Crystal	Space group	Functional	Result
InAlN2	P3m1	DFT (PBE)	cell volume 158.8 Å³; number of formula units Z 3
RbCdSbBr3Cl3	P1	hybrid DFT (HSE06)	cell volume (Z = 1) 325.7 Å³